DFT results

BaGeP in #51 by r2SCAN+rVV10 => Im ε_inter at ħω = 0.5 eV 5.1, Im ε_inter at ħω = 0.75 eV 6.0, Im ε_inter at ħω = 1 eV 7.5, Im ε_inter at ħω = 1.25 eV 7.5, Im ε_inter at ħω = 1.5 eV 6.2, Im ε_inter at ħω = 2 eV 7.8
Mg2Rh3In2 in R-3m by DFT (r2SCAN) => Im ε_inter at ħω = 3 eV 7.8, Im ε_inter at ħω = 5 eV 5.6
Ba₃MgZn₂ in #123 by DFT (r2SCAN) => Im ε_inter at ħω = 0.5 eV 43, Im ε_inter at ħω = 0.75 eV 33, Im ε_inter at ħω = 1 eV 23, Im ε_inter at ħω = 1.25 eV 14, Im ε_inter at ħω = 1.5 eV 11, Im ε_inter at ħω = 2 eV 13
HoOsB₄ in #55 by DFT (r2SCAN) => Im ε_inter at ħω = 0.5 eV 34, Im ε_inter at ħω = 0.75 eV 23, Im ε_inter at ħω = 1 eV 18, Im ε_inter at ħω = 1.25 eV 17, Im ε_inter at ħω = 1.5 eV 14, Im ε_inter at ħω = 2 eV 11
La₄Pd₁₂Cu in #229 by DFT (r2SCAN) => Im ε_inter at ħω = 3 eV 21, Im ε_inter at ħω = 5 eV 9.9
RaAl₄ in #139 by DFT (r2SCAN) => Im ε_inter at ħω = 0.5 eV 27, Im ε_inter at ħω = 0.75 eV 25, Im ε_inter at ħω = 1 eV 19, Im ε_inter at ħω = 1.25 eV 20, Im ε_inter at ħω = 1.5 eV 23, Im ε_inter at ħω = 2 eV 34
LaY₂ZrN₄ in #10 by DFT (r2SCAN) => Im ε_inter at ħω = 0.5 eV 0.09, Im ε_inter at ħω = 0.75 eV 0.20, Im ε_inter at ħω = 1 eV 2.1, Im ε_inter at ħω = 1.25 eV 0.62, Im ε_inter at ħω = 1.5 eV 0.36, Im ε_inter at ħω = 2 eV 0.80
CrFeB in Ima2 by DFT (r2SCAN) => Im ε_inter at ħω = 0.5 eV 65, Im ε_inter at ħω = 0.75 eV 51, Im ε_inter at ħω = 1 eV 51, Im ε_inter at ħω = 1.25 eV 38, Im ε_inter at ħω = 1.5 eV 34, Im ε_inter at ħω = 2 eV 29
MgZn₂Ga₈ in #12 by DFT (r2SCAN) => Im ε_inter at ħω = 0.5 eV 246, Im ε_inter at ħω = 0.75 eV 156, Im ε_inter at ħω = 1 eV 91, Im ε_inter at ħω = 1.25 eV 63, Im ε_inter at ħω = 1.5 eV 43, Im ε_inter at ħω = 2 eV 24
TiTaW6 in P4/mmm by DFT (r2SCAN) => Im ε_inter at ħω = 3 eV 19, Im ε_inter at ħω = 5 eV 19
VCo₆Si in #123 by DFT (r2SCAN) => Im ε_inter at ħω = 0.5 eV 59, Im ε_inter at ħω = 0.75 eV 46, Im ε_inter at ħω = 1 eV 44, Im ε_inter at ħω = 1.25 eV 45, Im ε_inter at ħω = 1.5 eV 46, Im ε_inter at ħω = 2 eV 33
Cu₁₀Zn in #12 by DFT (r2SCAN) => Im ε_inter at ħω = 3 eV 6.5, Im ε_inter at ħω = 5 eV 7.3
La₂Mg₄RuPd in #38 by DFT (r2SCAN) => Im ε_inter at ħω = 0.5 eV 73, Im ε_inter at ħω = 0.75 eV 40, Im ε_inter at ħω = 1 eV 29, Im ε_inter at ħω = 1.25 eV 25, Im ε_inter at ħω = 1.5 eV 21, Im ε_inter at ħω = 2 eV 18
Mg₂IrCu₃ in #166 by DFT (r2SCAN) => Im ε_inter at ħω = 0.5 eV 48, Im ε_inter at ħω = 0.75 eV 43, Im ε_inter at ħω = 1 eV 29, Im ε_inter at ħω = 1.25 eV 31, Im ε_inter at ħω = 1.5 eV 25, Im ε_inter at ħω = 2 eV 25
LaFe₄B in #191 by DFT (r2SCAN) => Im ε_inter at ħω = 3 eV 14, Im ε_inter at ħω = 5 eV 7.0
Ti3VGa2C2 in P3m1 by DFT (r2SCAN) => Im ε_inter at ħω = 0.5 eV 44, Im ε_inter at ħω = 0.75 eV 35, Im ε_inter at ħω = 1 eV 28, Im ε_inter at ħω = 1.25 eV 22, Im ε_inter at ħω = 1.5 eV 24, Im ε_inter at ħω = 2 eV 20
CuGaTe₂ in #160 by r2SCAN+rVV10 => Im ε_inter at ħω = 3 eV 8.8, Im ε_inter at ħω = 5 eV 11
Mg₆NiIn₃ in #58 by DFT (r2SCAN) => Im ε_inter at ħω = 3 eV 9.1, Im ε_inter at ħω = 5 eV 2.0
La₂PBr₂ in #164 by r2SCAN+rVV10 => Im ε_inter at ħω = 3 eV 4.4, Im ε_inter at ħω = 5 eV 3.1
Ba₇Bi₂SbO₂ in #139 by r2SCAN+rVV10 => Im ε_inter at ħω = 0.5 eV 11, Im ε_inter at ħω = 0.75 eV 5.8, Im ε_inter at ħω = 1 eV 2.7, Im ε_inter at ħω = 1.25 eV 1.5, Im ε_inter at ħω = 1.5 eV 1.1, Im ε_inter at ħω = 2 eV 4.6
Rh3PdSn2 in Cmmm by DFT (r2SCAN) => Im ε_inter at ħω = 3 eV 12, Im ε_inter at ħω = 5 eV 9.3
EuNi₂As₂ in #139 by DFT (r2SCAN) => Im ε_inter at ħω = 0.5 eV 60, Im ε_inter at ħω = 0.75 eV 47, Im ε_inter at ħω = 1 eV 26, Im ε_inter at ħω = 1.25 eV 17, Im ε_inter at ħω = 1.5 eV 18, Im ε_inter at ħω = 2 eV 13
Sr₂CaAu₆ in #191 by DFT (r2SCAN) => Im ε_inter at ħω = 3 eV 7.4, Im ε_inter at ħω = 5 eV 4.3
YPt₅ in #65 by DFT (r2SCAN) => Im ε_inter at ħω = 3 eV 15, Im ε_inter at ħω = 5 eV 8.7